First-principles data

Compound, Space group, Theory, Result
MgSrCs2I6, "Fm-3m, no. 225", r2SCAN+rVV10, frequency of the uppermost I NQR line 92.8 MHz
CrKRb2H6, "Fm-3m, no. 225", r2SCAN, frequency of the uppermost H NQR line 0.038 MHz
InKFr2Cl6, "Fm-3m, no. 225", r2SCAN+rVV10, frequency of the uppermost Cl NQR line 10.3 MHz
SmNaCs2I6, "Fm-3m, no. 225", r2SCAN+rVV10, frequency of the uppermost I NQR line 56.6 MHz